Within DFT-r2SCAN, Pd2Ca2Sr [C2/c] is found to have a mean Bader basin volume (Sr) of 23.5 Å³, a mean Bader basin volume (Ca) of 19.2 Å³ and a mean Bader basin volume (Pd) of 41.7 Å³.

Within DFT-r2SCAN, SnZrSc3 [P21/m] is found to have a mean Bader basin volume (Sc) of 15.3 Å³, a mean Bader basin volume (Zr) of 30.7 Å³ and a mean Bader basin volume (Sn) of 38.0 Å³.

Within r²SCAN+rVV10, Cs5AtCl4 [I4/m] is found to have a mean Bader basin volume (Cs) of 40.9 Å³, a mean Bader basin volume (At) of 63.4 Å³ and a mean Bader basin volume (Cl) of 41.5 Å³.

Within r²SCAN+U+rVV10, SnMnAg2Cl6 [R-3] is found to have a mean Bader basin volume (Ag) of 19.7 Å³, a mean Bader basin volume (Mn) of 11.3 Å³, a mean Bader basin volume (Sn) of 21.9 Å³ and a mean Bader basin volume (Cl) of 29.0 Å³.

Within DFT-r2SCAN, ZnPb2TeO6 [C2/m] is found to have a mean Bader basin volume (Pb) of 19.2 Å³, a mean Bader basin volume (Zn) of 8.5 Å³, a mean Bader basin volume (Te) of 8.3 Å³ and a mean Bader basin volume (O) of 12.3 Å³.

Within DFT-r2SCAN, In3ZnLa4 [P4/mmm] is found to have a mean Bader basin volume (La) of 26.2 Å³, a mean Bader basin volume (Zn) of 27.0 Å³ and a mean Bader basin volume (In) of 35.7 Å³.

Within r²SCAN+rVV10, C13H11AgClN3 [P-1] is found to have a mean Bader basin volume (Ag) of 24.2 Å³, a mean Bader basin volume (C) of 10.3 Å³, a mean Bader basin volume (N) of 13.0 Å³, a mean Bader basin volume (H) of 6.1 Å³ and a mean Bader basin volume (Cl) of 29.7 Å³.

Within DFT-r2SCAN, PdNiTaTi [P4mm] is found to have a mean Bader basin volume (Ti) of 10.3 Å³, a mean Bader basin volume (Ta) of 17.4 Å³, a mean Bader basin volume (Ni) of 13.4 Å³ and a mean Bader basin volume (Pd) of 18.4 Å³.

Within r²SCAN+U, AgNiO5As [P-1] is found to have a mean Bader basin volume (Ag) of 16.5 Å³, a mean Bader basin volume (Ni) of 8.0 Å³, a mean Bader basin volume (As) of 7.8 Å³ and a mean Bader basin volume (O) of 12.7 Å³.

Within r²SCAN+rVV10, GaSrBa [I4mm] is found to have a mean Bader basin volume (Ba) of 39.1 Å³, a mean Bader basin volume (Sr) of 30.7 Å³ and a mean Bader basin volume (Ga) of 48.8 Å³.

Within r²SCAN+rVV10, C32H30Ag2N4O8 [P-1] is found to have a mean Bader basin volume (Ag) of 22.9 Å³, a mean Bader basin volume (C) of 9.9 Å³, a mean Bader basin volume (O) of 17.3 Å³, a mean Bader basin volume (N) of 12.8 Å³ and a mean Bader basin volume (H) of 4.6 Å³.

Within DFT-r2SCAN, B2 GaIr is found to have a mean Bader basin volume (Ir) of 17.9 Å³ and a mean Bader basin volume (Ga) of 9.8 Å³.

Hf2MgSc3 [P4/mmm] was studied in DFT-r2SCAN, where its mean Bader basin volume (Sc) equals 15.2 Å³, its mean Bader basin volume (Mg) equals 26.5 Å³ and its mean Bader basin volume (Hf) equals 34.1 Å³.

Within DFT-r2SCAN, La3Co4Si4 [I-43m] is found to have a mean Bader basin volume (La) of 21.1 Å³, a mean Bader basin volume (Co) of 14.1 Å³ and a mean Bader basin volume (Si) of 18.9 Å³.

Within DFT-r2SCAN, La3Pt4Sn4 [Immm] is found to have a mean Bader basin volume (La) of 23.0 Å³, a mean Bader basin volume (Pt) of 26.9 Å³ and a mean Bader basin volume (Sn) of 23.7 Å³.

ZnCuPd2Sc4 [R-3m] was studied in DFT-r2SCAN, where its mean Bader basin volume (Sc) equals 11.4 Å³, its mean Bader basin volume (Pd) equals 27.1 Å³, its mean Bader basin volume (Cu) equals 21.5 Å³ and its mean Bader basin volume (Zn) equals 21.5 Å³.

Within r²SCAN+rVV10, Ca2PbAlF9 [P-1] is found to have a mean Bader basin volume (Ca) of 11.1 Å³, a mean Bader basin volume (Pb) of 21.1 Å³, a mean Bader basin volume (Al) of 3.0 Å³ and a mean Bader basin volume (F) of 13.6 Å³.

C13H24N2O [P2/c] was studied in r²SCAN+rVV10, where its mean Bader basin volume (C) equals 7.7 Å³, its mean Bader basin volume (H) equals 6.4 Å³, its mean Bader basin volume (O) equals 15.2 Å³ and its mean Bader basin volume (N) equals 13.3 Å³.

Within r²SCAN+rVV10, AgTe2Se3 [Immm] is found to have a mean Bader basin volume (Ag) of 18.1 Å³, a mean Bader basin volume (Te) of 28.7 Å³ and a mean Bader basin volume (Se) of 24.5 Å³.

Within DFT-r2SCAN, Ni3Mg2P [R-3m] is found to have a mean Bader basin volume (Mg) of 5.5 Å³, a mean Bader basin volume (Ni) of 15.8 Å³ and a mean Bader basin volume (P) of 17.4 Å³.

AlLa2 [Pnma] was studied in DFT-r2SCAN, where its mean Bader basin volume (La) equals 28.4 Å³ and its mean Bader basin volume (Al) equals 35.5 Å³.

Within r²SCAN+rVV10, PaSrLiSe4 [Imma] is found to have a mean Bader basin volume (Li) of 4.1 Å³, a mean Bader basin volume (Sr) of 19.0 Å³, a mean Bader basin volume (Pa) of 20.6 Å³ and a mean Bader basin volume (Se) of 36.9 Å³.

Sc6SbP2Se3 [C2/m] was studied in DFT-r2SCAN, where its mean Bader basin volume (Sc) equals 11.3 Å³, its mean Bader basin volume (Sb) equals 34.3 Å³, its mean Bader basin volume (P) equals 28.4 Å³ and its mean Bader basin volume (Se) equals 30.1 Å³.

Within r²SCAN+U, Fe2CuBa3O9 [C2/m] is found to have a mean Bader basin volume (Ba) of 20.2 Å³, a mean Bader basin volume (Cu) of 8.6 Å³, a mean Bader basin volume (Fe) of 6.9 Å³ and a mean Bader basin volume (O) of 11.8 Å³.